compound & symmetry & method & cohesive energy [eV/atom] & density [g/cm³] \\
\hline
Pu$_3$PN$_3$ & R$\bar{3}$ & DFT (r2SCAN) & 5.32 & 10.45 \\